Calculated properties

Ba₃Sr₃Ag₂Zn (No. 38); r2SCAN meta-GGA; mean Bader charge (Ba): 0.83 e; mean Bader charge (Sr): 1.09 e; mean Bader charge (Ag): -1.87 e; mean Bader charge (Zn): -2.01 e
Y₂Ir₁₂P₇ (No. 147); r2SCAN meta-GGA; mean Bader charge (Y): 1.83 e; mean Bader charge (Ir): -0.34 e; mean Bader charge (P): 0.05 e